Computed values

HgFe2S2 (space group I4/mmm)
functional: GGA-PBEsol
conventional cell volume (Z = 2): 190.2 Å³
volume per atom: 19.02 Å³